First-principles data

Ga2PtNb (space group P4/mmm, no. 123); DFT (r2SCAN); lightness (L*) 77; CIELAB a* (+ red, − green) -1; b* (CIELAB color) 3; C* 3
CuAg2PS4 (space group I-42m, no. 121); hybrid DFT (HSE06); calculated energy gap 1.90 eV
triclinic rubrene (C42H28) (space group P-1, no. 2); SOGGA (remark: doubtful: it includes the strain energy of another functional's geometry); ΔEf 0.06 eV per atom
InNbO4 (space group P2/c); LAK (remark: doubtful); effective mass of electrons 1.89 m₀
ScGa3N4 (space group Cm), interstitial N; hybrid DFT (HSE06); (1-/0) CTL above the VBM 2.04 eV; (1-/0) CTL below the CBM 1.35 eV
RhRuCoV (space group Pmmm, no. 47); DFT (r2SCAN); lightness (L*) 88; CIELAB a* (+ red, − green) 0.00; b* (CIELAB color) 0.00; C* 1
VThO4 (space group Cmc21, no. 36); hybrid DFT (HSE06); elastic modulus E at the HSE06 level 203 GPa; G_HSE06 80 GPa; K 146 GPa
Mo2O8P (space group P212121, no. 19); r2SCAN+U; avg. Bader charge (Mo) 2.90 e; avg. Bader charge (P) 3.92 e; avg. Bader charge (O) -1.21 e
Ni17Ca2 (space group R-3m, no. 166); DFT (r2SCAN); avg. Bader charge (Ca) 1.37 e; avg. Bader charge (Ni) -0.16 e
HgBr2 (space group P-3m1, no. 164), valence-band holes; HSE06 with spin–orbit coupling; highest power factor normalised by the relaxation time at 300 K 34 ×10¹⁰ W/(m K² s); highest power factor normalised by the relaxation time at 600 K 67 ×10¹⁰ W/(m K² s); highest power factor normalised by the relaxation time at 900 K 84 ×10¹⁰ W/(m K² s)
Ag2PO4(0 0 1) surface (space group Fddd, no. 70), thickness t = 8.9 Å; HSEsol; calculated energy gap 0.00 eV
Tm2NiAs2 (space group P63/mmc), holes; r2SCAN with spin–orbit coupling (remark: The undoped crystal's own electrons and holes change the coefficient by 10 μV/K or more up to 10²¹ per cm³ at 300 K, up to 10²¹ at 600 K and up to 10²¹ at 900 K, and the second set's often at heavier doping and lower temperature too. Those values, of which some even have their sign reversed, hang on the overlap, and on giving electrons and holes the same relaxation time. r2SCAN can close a real gap. In the DFT code and without spin-orbit coupling, HSE06 gives these bands no gap); Seebeck coefficient (1e+18 cm⁻³ doping, 600 K) -19 μV K⁻¹; Seebeck coefficient (1e+19 cm⁻³ doping, 600 K) -19 μV K⁻¹; Seebeck coefficient (1e+20 cm⁻³ doping, 600 K) -18 μV K⁻¹; Seebeck coefficient (1e+21 cm⁻³ doping, 600 K) -3 μV K⁻¹
Nb2NaKO6 (space group Pm, no. 6); G0W0@r2SCAN; calculated Eg,dir − Eg (G0W0, no excitonic effects) 0.40 eV
Ag2NaGeF8 (space group P2/m, no. 10); hybrid DFT (HSE06); calculated energy gap 1.26 eV
Zn3HgS4 (space group Cm, no. 8); DFT-PBEsol; frequency of the lowest Γ-point optical mode (negative values denote imaginary frequencies) 32.45 1/cm
Cu8Ge (space group I4/mmm, no. 139); DFT (r2SCAN); Cu 3d PDOS at EF (states/eV/Cu atom) 0.098; Ge 4s PDOS at EF (states/eV/Ge atom) 0.074; Ge 4p PDOS at EF (states/eV/Ge atom) 0.49
CuGePS(0 1 0) surface (space group Pca21, no. 29); DFT (r2SCAN); valence band maximum below the vacuum level 5.02 eV
Ga2MnSeS3 (space group P1, no. 1); r2SCAN and HSE06; strongest IR peak position 321 1/cm; maximum IR mode intensity 544 km/mol; total intensity of the IR-active modes 2013 km/mol; highest polar LO phonon frequency 383 1/cm
C14H34N12O12S4 (space group P-1); r2SCAN+rVV10; average QTAIM atomic volume of C 7.7 Å3; average QTAIM atomic volume of H 3.6 Å3; average QTAIM atomic volume of O 17.2 Å3; average QTAIM atomic volume of N 16.7 Å3; average QTAIM atomic volume of S 5.1 Å3
TlRa2SbO6 (space group Fm-3m); DFT (r2SCAN); ΔEf -2.04 eV per atom
Al3CuNi2Hf3 (space group P-62m, no. 189); DFT (r2SCAN); mean interband ε″ (800–2500 nm) 36
Ni2RhCo7 (space group P3m1, no. 156); DFT (r2SCAN); mass density 9.475 g/cc; mean nearest-neighbour (NN) spacing 2.446 angstrom; lattice parameter a 2.519 angstrom; length of lattice vector c 20.18 angstrom; average distance from the Rh site to its 12 nearest neighbors 2.563 angstrom
LaCu9Al2 (space group I41/amd); DFT (r2SCAN); interband contribution to ε2 at 3 eV 9.7; interband contribution to ε2 at 5 eV 6.6
Hg2MgS3 (space group Imm2, no. 44), valence-band holes; r2SCAN with spin–orbit coupling (remark: The undoped crystal's own electrons and holes change the coefficient by 10 μV/K or more up to 10¹⁸ per cm³ at 900 K, and the second set's often at heavier doping and lower temperature too. Those values hang on the gap, and on giving electrons and holes the same relaxation time. r2SCAN usually makes a gap too narrow. HSE06 gives these bands a gap of 1.53 eV); Seebeck coefficient (1e+18 cm⁻³ doping, 900 K) 640 μV K⁻¹; Seebeck coefficient (1e+19 cm⁻³ doping, 900 K) 526 μV K⁻¹; Seebeck coefficient (1e+20 cm⁻³ doping, 900 K) 332 μV K⁻¹; Seebeck coefficient (1e+21 cm⁻³ doping, 900 K) 159 μV K⁻¹